Formula	Symmetry	Functional	Theoretical energy gap [eV]
In4GaB2P7	#44	HSE06	0.98